When the 119Sn Mössbauer spectrum of Ca2PdPt3Sn4 (P-4m2) is calculated with r2SCAN, the mean IS (vs. CaSnO3 or SnO2) is 1.65 mm/s.